DFT results

nickel ruthenium fluoride NiRuF6 (P312, #149) | HSE06 | computed band gap 0.00 eV
Sb(0001)–Ti-terminated Ti2AlC(0001) interface | r2SCAN+rVV10 (remark: this method failed its lab check) | W_sep 2.64 J m⁻² | work of adhesion (limited to the metal's work of cohesion) 0.60 J m⁻² | wetting angle 0 deg